First-principles data

Co$_3$SnGe$_2$ (P6/mmm, #191)
functional: r2SCAN
phonon-limited resistivity at 300 K: 8.9 μΩ cm

HfBeGe (P-6m2)
functional: r2SCAN
phonon-limited resistivity at 300 K: 17.3 μΩ cm

LaCuGa$_2$Al (Imm2, #44)
functional: PBEsol
phonon-limited resistivity at 300 K: 16.5 μΩ cm

C15 NbCr$_2$ (Fd-3m, #227)
functional: r2SCAN
phonon-limited resistivity at 300 K: 57.0 μΩ cm

ScAl$_3$ (scandium trialuminide) (P6$_3$/mmc, #194)
functional: r2SCAN
phonon-limited resistivity at 300 K: 11.0 μΩ cm

ScZrO (P4/nmm, #129)
functional: r2SCAN
phonon-limited resistivity at 300 K: 76.4 μΩ cm

NbVN2 (P3m1)
functional: PBEsol
phonon-limited resistivity at 300 K: 76.3 μΩ cm

AgNiIn$_3$ (P3m1, #156)
functional: PBEsol
phonon-limited resistivity at 300 K: 10.7 μΩ cm

AuGe$_2$ (C2/c, #15)
functional: PBEsol
phonon-limited resistivity at 300 K: 16.2 μΩ cm

TaNbW2C3 (R3m)
functional: r2SCAN
phonon-limited resistivity at 300 K: 52.3 μΩ cm

TaRu3 (I4/mmm)
functional: PBEsol+SOC
phonon-limited resistivity at 300 K: 21.0 μΩ cm

Ba3BiO (Pm-3m)
functional: PBEsol+SOC
phonon-limited resistivity at 300 K: 41.0 μΩ cm

LaAuAl (P-62m, #189)
functional: PBEsol
phonon-limited resistivity at 300 K: 65.4 μΩ cm

Pd$_4$CuAl$_3$ (P4/mmm, #123)
functional: PBEsol
phonon-limited resistivity at 300 K: 8.2 μΩ cm

Mg$_{10}$N (R-3m, #166)
functional: PBEsol
phonon-limited resistivity at 300 K: 9.4 μΩ cm

Sc$_3$Se$_4$ (C2/m, #12)
functional: r2SCAN
phonon-limited resistivity at 300 K: 37.0 μΩ cm

Ta$_5$Se$_2$ (I4/mmm, #139)
functional: PBEsol+SOC
phonon-limited resistivity at 300 K: 42.0 μΩ cm

ErZn$_2$ (Imma, #74)
functional: r2SCAN
phonon-limited resistivity at 300 K: 28.1 μΩ cm

CaAl$_4$ (I4/mmm, #139)
functional: r2SCAN
phonon-limited resistivity at 300 K: 23.0 μΩ cm

WAg (P4/nmm, #129)
functional: r2SCAN
phonon-limited resistivity at 300 K: 16.9 μΩ cm

Hf$_2$TaMo$_3$ (Cmm2, #35)
functional: PBEsol
phonon-limited resistivity at 300 K: 24.8 μΩ cm

Mg$_3$Rh$_3$In (R-3m, #166)
functional: PBEsol
phonon-limited resistivity at 300 K: 9.8 μΩ cm

La$_8$GeAs$_3$Se$_4$ (R-3m, #166)
functional: r2SCAN
phonon-limited resistivity at 300 K: 23.0 μΩ cm

ScMoB$_2$ (Amm2, #38)
functional: PBEsol
phonon-limited resistivity at 300 K: 15.0 μΩ cm